## Ba3Zn4Al2 [C2/m]
DFT-r2SCAN results
barium 5p occupation number per atom: 6.0
DOS-weighted average of E − EF over occupied Ba 5p states: -14.17 eV
zinc 3d occupation number per atom: 10
DOS-weighted average of E − EF over occupied Zn 3d states: -7.50 eV
aluminum 3p occupation number per atom: 3.6
DOS-weighted average of E − EF over occupied Al 3p states: -2.17 eV

## CuZnGaSe3 [Cm], CB electrons
r2SCAN with spin–orbit coupling results
remark: The undoped crystal's own electrons and holes change the coefficient by 10 μV/K or more up to 10¹⁸ per cm³ at 600 K and up to 10¹⁸ at 900 K, and the second set's often at heavier doping and lower temperature too. Those values hang on the gap, and on giving electrons and holes the same relaxation time. r2SCAN usually makes a gap too narrow. HSE06 gives these bands a gap of 1.17 eV
S (600 K, doping 1e+18 cm⁻³): -271 μV K⁻¹
S (600 K, doping 1e+19 cm⁻³): -128 μV K⁻¹
S (600 K, doping 1e+20 cm⁻³): -67 μV K⁻¹

## Pt2Au2Zn3 [C2/m]
DFT-r2SCAN results
imaginary part of the interband dielectric function at 3 eV: 11
imaginary part of the interband dielectric function at 5 eV: 5.9

## zinc-blende GaAs [F-43m], Zn on Ga's site next to a vacancy of Ga
DFT-HSE06 results
remark: Zn_Ga–v_Ga(0) can rearrange into a lower defect; the host may rearrange around Zn_Ga–v_Ga(0); Zn_Ga–v_Ga can rearrange into a lower defect; v_Ga can rearrange into a lower defect
binding energy of the complex ((Zn_Ga-V_Ga)^{0} formed from Zn_Ga^{-} + V_Ga^{0} + h⁺, isolated defects minus complex): 0.43 eV

## Fe6NiGaN2 [Fm-3m]
DFT-r2SCAN results
electric field gradient (EFG) Vzz at iron nuclei: -4.90 ×10²¹ V/m²
electric field gradient asymmetry η at the iron nucleus: 0.47
electric field gradient (EFG) Vzz at nickel nuclei: 0.00 ×10²¹ V/m²
electric field gradient (EFG) Vzz at gallium nuclei: 0.00 ×10²¹ V/m²
electric field gradient (EFG) Vzz at nitrogen nuclei: 0.00 ×10²¹ V/m²

## kesterite-type Ag2ZnGeS4, H_i center, at the chemical potential limit most favorable to the defect
r2SCAN with HSE06 band edges results
formation energy at the VBM for charge state +1: 0.35 eV
formation energy at the VBM for charge state -1: 3.64 eV

## Rb3Eu(PO4)2 [P-3m1]
DFT-HSE06 results
computed energy band gap: 2.89 eV

## CaSnV2O8 [C2/m]
DFT-r2SCAN results
dE_g/dP: 22.7 meV/GPa
computed ∂Eg/∂(ln V): -1.34 eV
computed aV (lowest direct gap): -0.05 eV
bulk modulus: 58.9 GPa